DFT results

formula & symmetry & case & theory & remark & formation energy from the elements [eV/atom] & experiment \\
\hline
Ti2CuIn & P4/mmm & - & r2SCAN & doubtful: it includes the strain energy of another functional's geometry & -0.17 & - \\
trigonal Fe$_2$AlN$_3$ & P3m1 & - & r2SCAN+rVV10 & - & -0.64 & - \\
tetragonal VTaCoSi$_2$ & I$\bar{4}$m2 & - & SevenNet-0 (machine-learned potential) & - & -0.08 & - \\
monoclinic Sc$_6$PtAs$_2$S$_3$ & C2/m & - & r2SCAN & - & -1.76 & - \\
orthorhombic Y$_3$Mg$_2$Zr$_2$ & Cmmm & - & r2SCAN & - & 0.03 & - \\
hexagonal BaGaAsO & P6$_3$mc & - & r2SCAN & - & -1.76 & - \\
rhombohedral W$_2$Mn$_3$Fe & R$\bar{3}$m & - & r2SCAN & - & 0.14 & - \\
orthorhombic Ba$_3$TiAs$_4$ & Pnma & - & r2SCAN+rVV10 & - & -1.25 & - \\
hexagonal Hf$_4$PbC$_2$Se & P$\bar{6}$m2 & - & TM & doubtful: it includes the strain energy of another functional's geometry & -1.02 & - \\
monoclinic La$_2$Co$_5$B$_4$ & C2/m & - & r2SCAN & - & -0.27 & - \\
tetragonal CoCuAl & I4mm & - & revTPSS & - & -0.20 & - \\
K2P3 & Fddd & - & r2SCAN & - & -0.57 & - \\
tetragonal Tl$_2$SnIBrCl$_2$ & I4mm & - & r2SCAN+rVV10 & - & -0.94 & - \\
trigonal BaZnBe$_2$(BO$_3$)$_2$F$_2$ & P$\bar{3}$ & - & r2SCAN & - & -2.95 & - \\
tetragonal Au$_4$SnSb & P4mm & - & r2SCAN & doubtful: it relaxed to a cell whose proportions differ from the given one's by over 8% & 0.00 & - \\
Hg3SSe2 & P3m1 & - & AM05 & doubtful: it includes the strain energy of another functional's geometry & -0.22 & - \\
rhombohedral AlF$_3$ & R3m & - & r2SCAN & - & -3.62 & AlF3 (R-3c): formation enthalpy -1504 kJ/mol, or -3.897 eV/atom (298 K) \\
tetragonal Li$_2$CdHfF$_8$ & I$\bar{4}$ & - & r2SCAN & - & -3.42 & - \\
monoclinic CoFeS$_4$ & P2$_1$/c & - & r2SCAN & - & -0.47 & - \\
orthorhombic MnPtO$_4$ & Cmmm & - & r2SCAN+U & - & -1.26 & - \\
rhombohedral ordered Mg$_{0.4}$Cd$_{0.2}$Zn$_{0.4}$Se & R3m & - & r2SCAN+D3(BJ)-ATM & - & -1.05 & - \\
monoclinic K$_2$Li$_2$ThS$_4$ & C2/m & - & PET-MAD-S 1.6 (machine-learned potential) & - & -1.85 & - \\
CaSnF6 & R-3 & - & r2SCAN & - & -3.32 & - \\
cubic Tl$_2$SiF$_6$ & Fm$\bar{3}$m & - & r2SCAN & - & -2.87 & - \\
GaS$_{0.25}$Se$_{0.75}$ & P6$_3$/mmc & random alloy & r2SCAN+rVV10 & - & -0.70 & - \\
tetragonal Mn$_2$N & P4$_2$/mnm & - & PET-OMat-S (machine-learned potential) & - & -0.34 & - \\
tetragonal YGaSnSi & P4/mmm & - & HSE06 & - & -0.41 & - \\
WScGe₂ & Pnnm & - & r2SCAN & - & -0.41 & - \\
enargite-type Cu$_3$PSe$_4$ & - & - & r2SCAN & - & -0.21 & - \\
α-V$_2$C & - & - & r2SCAN & - & -0.56 & V2C (phase not stated): formation enthalpy -147.5 kJ/mol, or -0.5096 eV/atom (298 K) \\
hexagonal La$_3$BeAlS$_7$ & P6$_3$ & - & r2SCAN & - & -2.00 & - \\
La2TiZnSb2O2 & P-4m2 & - & HSE06 & - & -1.88 & - \\